Simulation summary

| crystal | space group | functional | remark | result |
|---|---|---|---|---|
| rock-salt NiO | - | B3LYP | in its own antiferromagnetic order | magnetic moment 0.00 μB per formula unit |
| Al3 Ho1 | Pm-3m | PBE | 4f moments left out | total spin moment 0.00 μB/formula unit |
| CaCoNiP2 | I-4m2 | r2SCAN | - | total magnetic moment per formula unit 0.00 μ_B |
| Ca1 F6 Sn1 | Fm-3m | r2SCAN+rVV10 | - | total spin moment per formula unit 0.00 μB |
| As1 Cs3 O4 | I-42m | PBE | - | total magnetic moment 0.00 μB per formula unit |
| Mn8 Ta1 Ti3 | P3m1 | r2SCAN | - | total magnetic moment per formula unit 0.00 μ_B |
| N2 Sn1 Zn1 | Pmc2_1 | r2SCAN+rVV10 | - | total spin moment 0.00 μB/formula unit |
| TiFe2Al | Fm-3m | AM05 | - | total magnetic moment per formula unit 0.92 μB |
| AgAlSnS4 | I-4 | HSE06 | - | total spin moment per formula unit 0.00 μB |
| UPdSn | P63/mmc | r2SCAN | - | magnetic moment 0.00 μB/formula unit |
| Ge2 Sc1 Zr1 | Cmcm | r2SCAN | - | total spin moment 0.00 μB/formula unit |
| Cd2 Te3 Tl2 | P4_12_12 | r2SCAN | - | magnetic moment 0.00 μB per formula unit |
| Co3Ag3Cu | Cm | r2SCAN | another spin order may be lower | total magnetic moment per formula unit 5.67 μB |
| ScHf3 | Cmcm | r2SCAN | - | magnetic moment per formula unit 0.00 μB |
| Am2O2Br | C2/m | r2SCAN | - | total magnetic moment 13.0 μB per formula unit |
| Cu1 Fe2 Ni9 | P4/mmm | r2SCAN | - | net magnetic moment 12.35 μB per formula unit |
| La2ZrO5 | P21/c | r2SCAN | - | magnetic moment 0.00 μB per formula unit |
| Ag3 F7 Y1 | Cm | r2SCAN | - | net moment 1.00 μB/formula unit |
| H9 Na2 Pt3 Sr1 | P-3m1 | r2SCAN | - | magnetic moment per formula unit 0.00 μB |
| Ir1 O4 P1 | Cmcm | r2SCAN+rVV10 | - | magnetic moment 0.00 μB per formula unit |
| Al2 In1 O6 Sc1 | P-3m1 | r2SCAN | - | total magnetic moment 0.00 μB per formula unit |
| As2 Au1 O1 Sr5 | Cmc2_1 | r2SCAN+rVV10 | - | total magnetic moment 0.41 μB/formula unit |
| Be1 Co2 O4 | Pnma | HSE06 | - | magnetic moment 0.00 μB per formula unit |
| N1 Si3 Ta5 | P6_3/mcm | PBEsol | - | total spin moment per formula unit 0.00 μB |